Simulation summary

| Compound | Symmetry | Case | Functional | Remark | Result | experiment |
|---|---|---|---|---|---|---|
| CdK4Br6 | R-3c, rhombohedral | - | r²SCAN+rVV10 | - | calculated band-gap energy 3.88 eV | - |
| BiYbLi | Pnma, orthorhombic | - | r²SCAN + spin-orbit coupling | The undoped crystal's own electrons and holes change the coefficient by 10 μV/K or more up to 10²¹ per cm³ at 300 K, up to 10²¹ at 600 K and up to 10²¹ at 900 K, and the second set's often at heavier doping and lower temperature too. Those values, of which some even have their sign reversed, hang on the overlap, and on giving electrons and holes the same relaxation time. r2SCAN can close a real gap; The holes are so heavy that they may hop rather than move in bands, which the calculation assumes | undoped conductivity σ along lattice vector c divided by scattering time τ at 300 K 36 ×10¹⁸ per Ω m s; undoped conductivity σ along lattice vector c divided by scattering time τ at 600 K 66 ×10¹⁸ per Ω m s; undoped conductivity σ along lattice vector c divided by scattering time τ at 900 K 89 ×10¹⁸ per Ω m s | - |
| Zn4Mg2Sr | I4/mmm, tetragonal | - | r2SCAN | - | absolute value of the nuclear quadrupole coupling constant of magnesium 0.565 MHz; frequency of the uppermost Mg NQR line 0.170 MHz; principal component of the electric field gradient at the zinc site -2.23 ×10²¹ V/m²; quadrupole asymmetry parameter for zinc 0.34; absolute value of the nuclear quadrupole coupling constant of zinc 6.57 MHz; frequency of the uppermost Zn NQR line 1.93 MHz | - |
| Al4SbAs3 | P-43m | C on As's site, in the growth that favours it most | r²SCAN+rVV10 with HSE06 band edges | - | E_form (EF at midgap) 1.41 eV | - |
| ferroelectric orthorhombic hafnium dioxide | - | Mg_i | r²SCAN with HSE06 band edges | further charges may be stable | zero-phonon line for hole capture in charge state +1 4.85 eV; Franck–Condon shift for hole capture at charge +1 1.30 eV; avg. phonon energy (h⁺ capture at q = +1) 56 meV; lower bound on the electron–phonon coupling strength (Huang–Rhys S) for hole capture at defect charge +1 23.4; classical activation energy for non-radiative capture of a hole by the defect with charge +1 2.42 eV; luminescence band maximum for radiative capture of a hole by the defect with charge +1 3.55 eV | - |
| PuTh2O6 | P-3m1, trigonal | - | r²SCAN+U | - | E above hull 10 meV/atom; ρ_calc 10.47 g/cc | - |
| Cu2O (dicopper oxide) | I41/amd, tetragonal | - | r2SCAN | - | E above hull 126 meV/atom; E_coh 3.93 eV/atom; ρ_calc 6.83 g/cc | Cu2O (Pn-3m): cohesive energy 3.7721 eV per atom (0 K); Cu2O (cubic, Pn-3m): density 6 g/cm³ (298 K) |
| Cr2SeS2 | Immm | - | r2SCAN | - | ⟨μ_spin(Cr)⟩ including induced moments 3 Bohr magnetons | - |
| HgSrBaAs2 | Cmc21, orthorhombic | lattice fixed to that of BaSrHgP2 | r2SCAN | - | wavenumber of the lowest-lying optical phonon at the Brillouin zone centre (negative if imaginary) 50.64 cm^-1 | - |
| Y4ZnInO | Cmcm | - | r2SCAN | - | 450 nm reflectance 49 %; 550 nm reflectance 50 %; 633 nm reflectance 54 %; 650 nm reflectance 54 % | - |
| Sr3WO6 | Cc | - | HSE06 | - | calculated band-gap energy 4.57 eV | - |
| ruthenium(0001) [P63/mmc]/potassium zinc fluoride (110) [Pm-3m] junction | - | - | r²SCAN+rVV10 | - | minimum distance across the interface d_min 2.10 Å; interfacial dipole -0.08 eV | - |